{"compound": "CaGa2Sb", "space_group": "P4/mmm", "method": "SevenNet-l3i5 (machine-learned potential)", "shear modulus (Hill average) [GPa]": 12.27, "Young's modulus (Hill average) [GPa]": 33.62, "elastic constant C11 [GPa]": 61.40, "elastic constant C12 [GPa]": 40.36, "elastic constant C13 [GPa]": 35.48, "elastic constant C33 [GPa]": 48.31}
{"compound": "niobium gold boride (NbAuB)", "space_group": "P-62m", "method": "MACE-MPA-0 (machine-learned potential)", "shear modulus (Hill average) [GPa]": 72.39, "Young's modulus (Hill average) [GPa]": 197.6, "elastic constant C11 [GPa]": 306.2, "elastic constant C12 [GPa]": 206.9, "elastic constant C13 [GPa]": 207.2, "elastic constant C33 [GPa]": 336.6}